Simulation summary

With DFT-r2SCAN, we obtain for La5CoGa2 (#55) a states at the Fermi level of 0.81 per eV per atom.

Calculations on HfZrCu2 (P4/mmm) with DFT-r2SCAN yield a states at the Fermi level of 0.62 per eV per atom.

Calculations on CrMn6Ge6 (P6/mmm) with DFT-r2SCAN yield a states at the Fermi level of 0.34 per eV per atom.

Calculations on BaCuBi (#187) with r²SCAN+rVV10 yield a states at the Fermi level of 0.087 per eV per atom.

With DFT-r2SCAN, we obtain for SrVCoAs2 (#119) a states at the Fermi level of 0.45 per eV per atom.

With DFT-r2SCAN, we obtain for Mg6MnRh5 (#65) a states at the Fermi level of 0.33 per eV per atom.

With r²SCAN+rVV10, we obtain for Cu2HgSnTeSe3 (#8) a states at the Fermi level of 0.017 per eV per atom.

Calculations on La2ScIn (#123) with DFT-r2SCAN yield a states at the Fermi level of 0.93 per eV per atom.

Calculations on FePt3Zn (#15) with DFT-r2SCAN yield a states at the Fermi level of 0.46 per eV per atom.

Calculations on Sc4PdGa2Al (#166) with DFT-r2SCAN yield a states at the Fermi level of 0.51 per eV per atom.

With DFT-r2SCAN, we obtain for La3NiCu3 (#44) a states at the Fermi level of 0.79 per eV per atom.

With DFT-r2SCAN, we obtain for Y2RhCu3 (#69) a states at the Fermi level of 0.58 per eV per atom.

With DFT-r2SCAN, we obtain for CaNi2P4 (#139) a states at the Fermi level of 0.25 per eV per atom.

Calculations on Ca2Ir2InSn3 (#8) with DFT-r2SCAN yield a states at the Fermi level of 0.39 per eV per atom.

With DFT-r2SCAN, we obtain for Ca2MgIr3Si4 (#115) a states at the Fermi level of 0.51 per eV per atom.

Calculations on ZrAuSn2 (#123) with DFT-r2SCAN yield a states at the Fermi level of 0.47 per eV per atom.